{"compound": "BaRh₂Si₉", "space_group": "C2/c", "system": "self-localized hole", "method": "r2SCAN meta-GGA", "remark": "no self-trapped carrier was found", "trapping energy [eV]": 0.00}
{"compound": "spinel ZnSc₂O₄", "system": "self-localized hole", "method": "r2SCAN meta-GGA", "trapping energy [eV]": 0.14, "level above valence band [eV]": 0.89, "distortion energy [eV]": 0.75}
{"compound": "Ag₄CdSi₂S₇", "space_group": "Cc", "system": "self-localized hole", "method": "r2SCAN meta-GGA", "remark": "no self-trapped carrier was found", "trapping energy [eV]": 0.00}
{"compound": "Zn₂GaO₂N", "space_group": "Cmc2₁", "system": "self-localized hole", "method": "r2SCAN meta-GGA", "trapping energy [eV]": 0.08, "level above valence band [eV]": 0.45, "distortion energy [eV]": 0.37}
{"compound": "hexagonal MoSi₂", "system": "self-localized hole", "method": "r2SCAN meta-GGA", "remark": "no self-trapped carrier was found", "trapping energy [eV]": 0.00}
{"compound": "Ga₂TeS₂", "space_group": "Cc", "system": "excess electron self-trapped as a small polaron", "method": "r2SCAN+rVV10", "remark": "no self-trapped carrier was found", "trapping energy [eV]": 0.00}
{"compound": "orthorhombic MgGeN2", "space_group": "Pna21", "system": "self-trapped electron", "method": "r2SCAN meta-GGA", "remark": "no self-trapped carrier was found", "trapping energy [eV]": 0.00}
{"compound": "BaCuScTe₂Se", "space_group": "Cmcm", "system": "self-localized hole", "method": "r2SCAN+rVV10", "remark": "no self-trapped carrier was found", "trapping energy [eV]": 0.00}
{"compound": "C₁₄H₆K₂O₁₈Tb₂", "space_group": "P1̄", "system": "self-localized hole", "method": "r2SCAN+rVV10", "trapping energy [eV]": 0.53, "level above valence band [eV]": 1.35, "distortion energy [eV]": 0.82}